DFT results

CuIn (C2/m) by hybrid DFT (HSE06) (remark: doubtful: it includes the strain energy of another functional's geometry) -> formation energy per atom 0.01 eV per atom
RbK(OH)Br (P2₁/m) by r²SCAN+rVV10 -> formation energy per atom -1.67 eV per atom